Computed values

At the DFT (r2SCAN) level, tetragonal Zr₂ZnSb₃ [P4̄m2, tetragonal] shows a compression modulus of 94 GPa.
According to DFT (r2SCAN), Ca2Ru7O18 [P-1] has a compression modulus of 126 GPa.